formula, symmetry, method, result
orthorhombic InGaPSb, Pmm2, DFT-r2SCAN, unit cell volume 216.9 Å³; number of atoms in the cell 8
BaPb2Cl6, P-62c, r2SCAN+rVV10, unit cell volume (Z = 2) 470.7 Å³
cubic MgScZnSn, F-43m, HISS, unit cell volume (Z = 4) 327.7 Å³
cubic Mg2AlNbO6, Fm-3m, SevenNet-0 (machine-learned potential), unit cell volume (Z = 4) 446.6 Å³
tetragonal Ba2CaAl, P4/mmm, OFR2, cell volume V 171.1 Å³; number of formula units Z 1; volume per atom 42.77 Å³
tetragonal BaB12Si, P4/mmm, DFT-PBEsol, volume of the conventional unit cell (14 atoms) 146.4 Å³
rhombohedral Ge8SSe3Te4, R-3m, DFT-PBEsol, unit cell volume (hexagonal axes) 1119 Å³; number of formula units Z 3
rhombohedral GeBi2Te4, R-3m, DFT (LDA), "conventional cell volume (hexagonal axes, 21 atoms) 650.4 Å³; volume per atom 30.97 Å³"
face-centered cubic Cd, -, DFT-r2SCAN, cell volume V 86.85 Å³; number of atoms in the cell 4
orthorhombic Lu2Mo3O12, -, DFT-HSE06, unit-cell volume (68 atoms) 1378 Å³
orthorhombic Rb2Pd3Te4, Fddd, DFT-r2SCAN, unit cell volume 2313 Å³; number of atoms in the cell 72; volume per atom 32.12 Å³
SeS2, R-3m, r2SCAN+D3(BJ), "volume of the conventional unit cell (hexagonal axes, Z = 3) 191.6 Å³; volume per atom 21.29 Å³"
trigonal Eu3MnTa2O9, P-3m1, PBE+U, cell volume V (15 atoms) 204.9 Å³
cubic Ba4Pt, Pm-3m, DFT-r2SCAN, unit-cell volume 259.2 Å³; number of atoms in the cell 5
CsNaZn2P2, P4mm, DFT-r2SCAN, unit-cell volume (6 atoms) 146.2 Å³; volume per atom 24.37 Å³
hexagonal Ca3N2, P63/mmc, PET-OMat-S+D3(BJ) (machine-learned potential), volume of the unit cell 187.2 Å³; number of formula units Z 2